At the PET-MAD-S 1.6 (machine-learned potential) level, Ag3Al5 (Cm) shows a minimum optical phonon frequency ω_min at the Γ point (imaginary modes negative) of 64.27 1/cm.
According to r²SCAN+U and HSE06, MnFe2F8 (I-42m) has a maximum e_33 over all directions of 1.62 C/m², a highest longitudinal piezoelectric charge constant d of 22.7 pC/N, an unsigned hydrostatic piezo coefficient d_h of 0.0 pC/N, a largest longitudinal open-circuit electric field per unit uniaxial stress of 112 mV m/N, a max. thickness-mode k² of 10.5 % and a maximum squared thickness-shear coupling factor of 36.8 %.
At the HSE06 level, Rb2Sc2Bi2S (I4/mmm) (on the lattice of Cs2Sc2Bi2S) shows a DOS within ~0.2 eV of E_F of 0.134 states/eV per atom.
At the LAK level, MgIn2GeN4 (I-42m) shows a calculated energy gap of 1.43 eV.
At the HSE06 level, SnGeSe2 (Pmc21) shows a calculated energy gap of 1.13 eV.
At the PBEsol level, Fe2InO (I41/amd) (remark: not the ground state) shows a mean atomic volume of 15.3 Å^3/atom.
At the PBEsol level, BaPbLu4O8 (Amm2) shows a formation energy per atom of -3.06 eV/atom.
According to PET-OMat-S (machine-learned potential), ZnAlSbTe (R3m) (-2% uniaxial strain along [1-100]) has a strain-induced change in total energy of 2.381 meV per atom and a tension-positive uniaxial stress of -1.297 GPa.
At the r²SCAN level, YSb3O9 (P21/m) shows a b-axis hole mass m_h,b of 5.0 mₑ.
At the HSE06 level, an arsenic vacancy neighboring substitutional beryllium on the gallium site in zincblende GaAs (F-43m) (remark: the host may rearrange around Be_Ga–v_As(-2); v_As can rearrange into a lower defect) shows an E_b for Be_Ga[-1] + V_As[-1] -> (Be_Ga–V_As)[-2] (isolated defects minus complex) of -0.15 eV.
At the r²SCAN, quasi-harmonic to first order level, SmCuIn2 (Cmcm) shows a r²SCAN orientation-averaged coefficient of linear thermal expansion at 300 K of 16.49 10⁻⁶/K, a mean α_L (r²SCAN, 300–1000 K) of 16.9 10⁻⁶/K, an average Grüneisen parameter at 300 K (r2SCAN) of 1.95 and a r2SCAN thermal pressure coefficient at 300 K of 3.62 MPa/K.
At the r²SCAN level, Y2Cu(SO4)2(TeO3)2 (P-1) (at 600 K) shows a cubic anharmonicity of the forces at classical thermal amplitudes as a percentage of the harmonic term of 19, a percentage of the inverse lifetime of heat-carrying phonons due to four-phonon collisions of 26 and a percentage of κ_lat carried by phonon coherences of 36.
According to r²SCAN, SrVGe3 (P63/mmc) (remark: The state that began with all its spins parallel has lost its moments, and lies 6.0 meV per spin above this order in r2SCAN, which is far less than parallel spins do in the model. So its spins don't follow the model, and none of these values can be relied on) has a mean atomic spin moment of vanadium including its induced spin density of 0.63 Bohr magnetons.
At the r²SCAN+rVV10 level, Ca2LaPaBi4 (P2/m) shows an energy above hull (E_hull) of 22 meV per atom, a crystal binding energy relative to isolated atoms of 4.11 eV/atom, a D_calc of 7.90 g/cm³ and an energy of formation including the spin-orbit interaction of -0.910 eV/atom.
At the TASK level, Co12Ag3Pd (P-6m2) (on the lattice of Co12Cu3Pd) shows a total magnetic moment per atom of 1.35 Bohr magnetons per atom.
According to r²SCAN, Mg3Pt2Au (P4/mmm) has a 400–700 nm absorption cross section per volume of a sphere in water in the small-particle limit of 18 μm²/μm³ and a 700–1350 nm absorption cross section per volume of a sphere in water in the small-particle limit of 3.1 μm²/μm³.
According to r²SCAN, Hf3MnRh2 (P4/mmm) has a mean atomic volume of 16.6 Å^3/atom.
According to r²SCAN, Y5In (Cm) has a formation energy per atom of -0.18 eV/atom.
According to r²SCAN+U, Ni7(TeO3)6Cl2 (R-3) has an effective mass of conduction electrons within the a–b plane of 5.5 mₑ and an effective electron mass in the c direction of 8.7 mₑ.
According to r²SCAN+rVV10, C13H20O2 (Cc) has a B/G of 1.79, a longitudinal wave speed c_L of 4.01 km s⁻¹, a S-wave velocity V_S of 2.27 km s⁻¹, a mean sound speed of 2.53 km s⁻¹, a Debye characteristic temperature of 373 K and a lower limit of lattice thermal conductivity of 1.2 W m-1 K-1.
According to TASK, ZnInGaS4 (I-4) has a calculated difference between the minimum direct gap and the fundamental gap with the TASK functional of 0.00 eV.
At the HSE06 level, Rb3LiGe2Si2 (Pnma) shows a calculated minimum direct energy gap of 1.87 eV and a calculated energy gap including spin-orbit interaction of 1.87 eV.
According to r²SCAN+U, Ba4CaMn2MoO12 (R3m) has a c_v at 298 K of 0.403 J/g·K.
According to r²SCAN, Mg9Si5 (P63/m) has a dω/dP of the highest-frequency phonon of 7.9 cm-1/GPa, a γ_i of the highest-frequency mode of 1.42, a minimum mode Grüneisen parameter γ_min (ω ≥ 50 cm-1) of -0.2 and a B of 62 GPa.